Computed values

BaBiSbO6 (P312) by SevenNet-0 (machine-learned potential) -> conventional cell volume 155.5 Å³, number of formula units Z 1
K3FeO4 (I4/mmm) by DFT-PBEsol -> cell volume V (16 atoms) 275.6 Å³
copper thiophosphate (P-43m) by rSCAN -> unit cell volume 137.8 Å³, number of atoms in the cell 8
potassium tetrafluorogallate (Cmcm) by DFT-r2SCAN -> cell volume V (Z = 4) 352.1 Å³, volume per atom 14.67 Å³
InGeS3 (C2/m) by r2SCAN+D3(BJ) -> cell volume 452.5 Å³, number of formula units Z 4
Mg2Pd3Al (P-3m1) by DFT-r2SCAN -> volume of the conventional unit cell 90.54 Å³, number of atoms in the cell 6, volume per atom 15.09 Å³
AcOF (P4/nmm) by DFT-HSE06 -> unit-cell volume (Z = 2) 107.3 Å³
Ti-Pd-Al compound TiPdAl (P6_3/mmc) by HISS -> conventional cell volume (Z = 2) 90.43 Å³
CuMnAm2O6 (P21/c) by r2SCAN+U -> unit-cell volume (20 atoms) 230.4 Å³, volume per atom 11.52 Å³
Mg2Sc2Se5 (P-1) by r2SCAN+rVV10 -> cell volume V 404.6 Å³, number of atoms in the cell 18
RaPtI6 (radium platinum iodide) (F-43m) by r2SCAN+rVV10 -> unit cell volume (32 atoms) 1334 Å³
TaVSe5 (tantalum vanadium selenide) (I4mm) by PET-OMAD-S (machine-learned potential) -> unit cell volume (14 atoms) 502.2 Å³
La-Ga-Al compound LaGaAl (P-6m2) by DFT-r2SCAN -> unit cell volume 74.10 Å³, number of atoms in the cell 3
magnesium metatitanate (C2/m) by DFT-PBEsol -> cell volume V 208.2 Å³, number of formula units Z 4
MgPdBr6 (Pnn2) by r2SCAN+rVV10 -> unit cell volume 429.3 Å³, number of formula units Z 2
Be1 Cd3 Se3 Te1 (R3m) by MACE-MPA-0+D3(BJ) (machine-learned potential) -> unit-cell volume (hexagonal axes, Z = 3) 637.5 Å³
ε-Cu3Sn (Pmmn) by DFT (LDA) -> unit cell volume 107.7 Å³, number of atoms in the cell 8
Mg-Nb-Pd compound MgNbPd6 (P4/mmm) by DFT-r2SCAN -> conventional cell volume 121.7 Å³, number of formula units Z 1, volume per atom 15.21 Å³
Al1 As3 Ga3 P1 (Amm2) by PET-OMAD-S+D3(BJ) (machine-learned potential) -> unit-cell volume 343.2 Å³, number of atoms in the cell 16, volume per atom 21.45 Å³
TiNbS4 (titanium niobium sulfide) (P-3m1) by r2SCAN+rVV10 -> cell volume V (6 atoms) 116.0 Å³
zinc metasilicate (R32) by r2SCAN+rVV10 -> cell volume (hexagonal axes) 263.5 Å³, number of formula units Z 6
MnFe5B3 (manganese iron boride) (Fmmm) by DFT-r2SCAN -> unit cell volume 668.2 Å³, number of atoms in the cell 72
BaLa3Sb3 (R3c) by DFT-r2SCAN -> cell volume (hexagonal axes, 42 atoms) 1459 Å³
Ca-Mg-Ag-La compound Ca3Mg4Ag2La3 (Imm2) by DFT-r2SCAN -> volume of the conventional unit cell (Z = 2) 707.5 Å³
Ca-Pd-Au compound Ca2PdAu (Cmmm) by SevenNet-0 (machine-learned potential) -> volume of the conventional unit cell 187.0 Å³, number of atoms in the cell 8
CaNiC2 (calcium nickel carbide) (Amm2) by DFT (LDA) -> volume of the unit cell 94.52 Å³, number of formula units Z 2
B1 Ba1 O4 Y1 (Amm2) by DFT-r2SCAN -> unit cell volume 1222 Å³, number of atoms in the cell 84
Y-Ni-Al compound YNi2Al (P6_3/mmc) by DFT-r2SCAN -> volume of the unit cell 132.1 Å³, number of formula units Z 2, volume per atom 16.51 Å³
Ge1 S1 Tl2 (I-42d) by optB88-vdW -> unit cell volume (16 atoms) 521.2 Å³, volume per atom 32.58 Å³
C2 P1 Ta3 (P6_3/mmc) by DFT-r2SCAN -> unit cell volume (Z = 2) 150.6 Å³
As3 Ga5 P2 (I-4m2) by GFN1-xTB (tight binding) -> cell volume V 467.2 Å³, number of atoms in the cell 20
sodium germanate (Cmc2_1) by DFT-r2SCAN -> unit cell volume 329.8 Å³, number of atoms in the cell 24